Computed values

According to r2SCAN+rVV10 with HSE06 band edges, a Se self-interstitial in Cd3SeS2 in Fdd2, orthorhombic (under the most favorable growth conditions for the defect) has an E_f(q = +2, E_F = E_VBM) of 0.78 eV, an E_f(q = +1, E_F = E_VBM) of 1.17 eV, an E_f(q = 0, E_F = E_VBM) of 1.70 eV and an E_f(q = -1, E_F = E_VBM) of 4.57 eV.
At the r2SCAN with HSE06 band edges level, an O self-interstitial in chernovite-(Y) (yttrium arsenate) (under the most favorable growth conditions for the defect) shows an E_f(q = +2, E_F = E_VBM) of 1.65 eV, an E_f(q = +1, E_F = E_VBM) of 1.94 eV, an E_f(q = 0, E_F = E_VBM) of 3.29 eV, an E_f(q = -1, E_F = E_VBM) of 6.43 eV and an E_f(q = -2, E_F = E_VBM) of 9.78 eV.
According to r2SCAN with HSE06 band edges, a F-on-Se substitution in Mo2RuSe4 in P-1, triclinic (2i site at (0.28, 0.79, 0.78), under the growth conditions most favorable for the defect) (remark: further charges may be stable) has an E_f(q = +1, E_F = E_VBM) of 0.67 eV and an E_f(q = 0, E_F = E_VBM) of 1.32 eV.
According to r2SCAN with HSE06 band edges, a Mg-on-Al substitution in Al4GaP5 in Imm2, orthorhombic (Wyckoff position 4d (0, 0.2, 0.0), growth conditions most favorable for the defect) has an E_f(q = 0, E_F = E_VBM) of 1.75 eV and an E_f(q = -1, E_F = E_VBM) of 1.82 eV.
At the r2SCAN with HSE06 band edges level, a Si-on-N substitution in Li8N2Se in I41md, tetragonal (under the most favorable growth conditions for the defect) (remark: further charges may be stable) shows an E_f(q = +3, E_F = E_VBM) of 0.24 eV, an E_f(q = +2, E_F = E_VBM) of 2.41 eV, an E_f(q = +1, E_F = E_VBM) of 3.17 eV, an E_f(q = 0, E_F = E_VBM) of 4.57 eV and an E_f(q = -1, E_F = E_VBM) of 6.82 eV.
According to r2SCAN+rVV10 with HSE06 band edges, Sr on Ag's site in CsAgHfTe3 in P21/m (in the growth that favours it most) has an E_f(q = +1, E_F = E_VBM) of 1.86 eV and an E_f(q = 0, E_F = E_VBM) of 2.59 eV.
At the r2SCAN with HSE06 band edges level, interstitial Cu in AgI3O8 in Pnc2 (in equilibrium with the phases into which the crystal would decompose) shows an E_f(q = +2, E_F = E_VBM) of -0.37 eV, an E_f(q = +1, E_F = E_VBM) of 0.58 eV, an E_f(q = 0, E_F = E_VBM) of 3.21 eV and an E_f(q = -1, E_F = E_VBM) of 4.84 eV.
At the r2SCAN+rVV10 with HSE06 band edges level, interstitial Te in 2H-MoTe2 in P63/mmc (in the growth that favours it most) (remark: further charges may be stable) shows an E_f(q = 0, E_F = E_VBM) of 4.03 eV, an E_f(q = -1, E_F = E_VBM) of 5.37 eV and an E_f(q = -2, E_F = E_VBM) of 6.46 eV.
According to r2SCAN+rVV10 with HSE06 band edges, an Al-on-Zn substitution in ZnCdTe2 in P3m1, trigonal (under the most favorable growth conditions for the defect) has an E_f(q = +1, E_F = E_VBM) of -0.71 eV, an E_f(q = 0, E_F = E_VBM) of 0.96 eV and an E_f(q = -1, E_F = E_VBM) of 2.98 eV.
According to r2SCAN with HSE06 band edges, a vacant S site in Zn3Cu6As4S12 in R3, rhombohedral (9b site (0.19, 0.13, 0.75), under growth conditions most favorable to the defect) has an E_f(q = 0, E_F = E_VBM) of 1.91 eV.
At the r2SCAN with HSE06 band edges level, a Ti-on-Li substitution in ferroelectric lithium tantalate (under the most favorable growth conditions for the defect) shows an E_f(q = +3, E_F = E_VBM) of -11.88 eV, an E_f(q = +2, E_F = E_VBM) of -7.96 eV, an E_f(q = +1, E_F = E_VBM) of -3.39 eV and an E_f(q = -1, E_F = E_VBM) of 6.56 eV.
According to r2SCAN+rVV10 with HSE06 band edges, a Mg-on-Ga substitution in GaCd2AgSe4 in I-42m, tetragonal (under the most favorable growth conditions for the defect) (remark: further charges may be stable) has an E_f(q = +1, E_F = E_VBM) of 1.89 eV, an E_f(q = 0, E_F = E_VBM) of 0.99 eV and an E_f(q = -1, E_F = E_VBM) of 1.30 eV.
At the r2SCAN with HSE06 band edges level, a P-on-Y substitution in C-type yttrium oxide (24d (0.28, 0, 0.25), at the defect's most favourable chemical potentials) (remark: further charges may be stable) shows an E_f(q = +2, E_F = E_VBM) of -3.84 eV, an E_f(q = +1, E_F = E_VBM) of 0.71 eV and an E_f(q = 0, E_F = E_VBM) of 3.59 eV.
According to r2SCAN+rVV10 with HSE06 band edges, an interstitial H atom in AgTlTe in Pnma, orthorhombic (under the most favorable growth conditions for the defect) has an E_f(q = +1, E_F = E_VBM) of 1.07 eV and an E_f(q = -1, E_F = E_VBM) of 2.53 eV.
At the r2SCAN+rVV10 with HSE06 band edges level, Y on the Au site in Bi4Au3Y3 in I-43d, cubic (under the most favorable growth conditions for the defect) shows an E_f(q = +2, E_F = E_VBM) of 3.53 eV, an E_f(q = +1, E_F = E_VBM) of 3.88 eV, an E_f(q = 0, E_F = E_VBM) of 4.44 eV, an E_f(q = -1, E_F = E_VBM) of 5.26 eV and an E_f(q = -2, E_F = E_VBM) of 6.41 eV.
According to r2SCAN with HSE06 band edges, a vacant Sn site in CBTS in P3121, trigonal (under the most favorable growth conditions for the defect) has an E_f(q = -4, E_F = E_VBM) of 7.91 eV.
According to r2SCAN+rVV10 with HSE06 band edges, S on the Se site in Sr4Se3S in R-3m, rhombohedral (growth environment most conducive to this defect, lattice site 6c (0, 0, 0.25)) has an E_f(q = 0, E_F = E_VBM) of 0.06 eV.
According to r2SCAN with HSE06 band edges, a vacant Si site in Rh2BaSi9 in C2/c, monoclinic (Wyckoff position 4e (0, 0.75, 0.25), at the chemical potential limit most favorable to the defect) has an E_f(q = 0, E_F = E_VBM) of 1.09 eV.
At the r2SCAN with HSE06 band edges level, a Ca-on-Na substitution in NaBS2O8 in P2/c, monoclinic (under the most favorable growth conditions for the defect) shows an E_f(q = +1, E_F = E_VBM) of -2.43 eV, an E_f(q = 0, E_F = E_VBM) of 3.31 eV and an E_f(q = -1, E_F = E_VBM) of 7.24 eV.
At the r2SCAN with HSE06 band edges level, a Li-on-Ca substitution in Ag2CaO4 in I41/a, tetragonal (host decomposition products as atomic reservoirs) (remark: further charges may be stable) shows an E_f(q = 0, E_F = E_VBM) of 3.44 eV and an E_f(q = -1, E_F = E_VBM) of 3.99 eV.
According to r2SCAN+rVV10 with HSE06 band edges, an interstitial H atom in InSb2S4Cl in C2/m, monoclinic (under the most favorable growth conditions for the defect) (remark: further charges may be stable) has an E_f(q = +1, E_F = E_VBM) of -0.20 eV and an E_f(q = -1, E_F = E_VBM) of 2.87 eV.
At the r2SCAN with HSE06 band edges level, an Al-on-Zr substitution in ZrPdBi2O6 in C2, monoclinic (under the most favorable growth conditions for the defect) (remark: further charges may be stable) shows an E_f(q = -1, E_F = E_VBM) of 1.25 eV.
According to r2SCAN with HSE06 band edges, Al on Be's site in Be2SnGeAs4 in I-4 (site 2c at 0 0.5 0.25, in the growth that favours it most) has an E_f(q = +1, E_F = E_VBM) of -0.23 eV and an E_f(q = 0, E_F = E_VBM) of 1.05 eV.
At the r2SCAN with HSE06 band edges level, a N-on-O substitution in SnTi2O6 in P-31m, trigonal (under the most favorable growth conditions for the defect) shows an E_f(q = +2, E_F = E_VBM) of -0.90 eV, an E_f(q = 0, E_F = E_VBM) of 2.91 eV and an E_f(q = -1, E_F = E_VBM) of 4.80 eV.
According to r2SCAN+rVV10 with HSE06 band edges, a vacant Cu site in Cu2SiTe3 in Cc, monoclinic (4a site at x = 0.01, y = 0.25, z = 0.5, growth conditions giving the lowest defect formation energy) has an E_f(q = 0, E_F = E_VBM) of 0.25 eV and an E_f(q = -1, E_F = E_VBM) of 0.28 eV.
At the r2SCAN with HSE06 band edges level, a vacant Sn site in SnMg2SiP4 in I-4, tetragonal (under the most favorable growth conditions for the defect) (remark: further charges may be stable) shows an E_f(q = +4, E_F = E_VBM) of 1.80 eV, an E_f(q = +3, E_F = E_VBM) of 1.16 eV, an E_f(q = +2, E_F = E_VBM) of 0.88 eV, an E_f(q = +1, E_F = E_VBM) of 1.89 eV, an E_f(q = 0, E_F = E_VBM) of 2.98 eV and an E_f(q = -1, E_F = E_VBM) of 5.25 eV.
At the r2SCAN+rVV10 with HSE06 band edges level, a Nb-on-W substitution in MoWS4 in P-6m2, hexagonal (under the most favorable growth conditions for the defect) shows an E_f(q = 0, E_F = E_VBM) of 0.35 eV and an E_f(q = -1, E_F = E_VBM) of 0.44 eV.
At the r2SCAN with HSE06 band edges level, a vacant Sr site in TiSr6O8 in Fm-3m, cubic (under the most favorable growth conditions for the defect) shows an E_f(q = +1, E_F = E_VBM) of 2.30 eV, an E_f(q = -1, E_F = E_VBM) of 3.74 eV and an E_f(q = -2, E_F = E_VBM) of 5.09 eV.
According to r2SCAN with HSE06 band edges, a Ba-on-K substitution in potassium germanyl phosphate in Pna21, orthorhombic (4a site at x = 0.11, y = 0.19, z = 0, growth conditions giving the lowest defect formation energy) has an E_f(q = +1, E_F = E_VBM) of -2.67 eV and an E_f(q = -1, E_F = E_VBM) of 7.20 eV.
At the r2SCAN with HSE06 band edges level, Co on the Y site in orthorhombic perovskite yttrium cobaltite (host decomposition products as atomic reservoirs) (remark: further charges may be stable) shows an E_f(q = +2, E_F = E_VBM) of -1.19 eV, an E_f(q = 0, E_F = E_VBM) of 1.38 eV, an E_f(q = -1, E_F = E_VBM) of 3.49 eV and an E_f(q = -2, E_F = E_VBM) of 6.98 eV.
According to r2SCAN with HSE06 band edges, a Li-on-Cd substitution in ZnCdS2 in Pmc21, orthorhombic (under the most favorable growth conditions for the defect) has an E_f(q = +1, E_F = E_VBM) of 1.08 eV, an E_f(q = 0, E_F = E_VBM) of 1.15 eV and an E_f(q = -1, E_F = E_VBM) of 1.40 eV.
At the r2SCAN+rVV10 with HSE06 band edges level, O on As's site in In2AsP in I-42d (in the growth that favours it most) shows an E_f(q = +1, E_F = E_VBM) of 1.15 eV, an E_f(q = 0, E_F = E_VBM) of 1.96 eV and an E_f(q = -1, E_F = E_VBM) of 3.06 eV.